Zn3NiO4 in Cmc21, orthorhombic by HSE06 (remark: with a line 99% as strong at 369 cm⁻¹) => position of the strongest IR peak (HSE06) 412 cm-1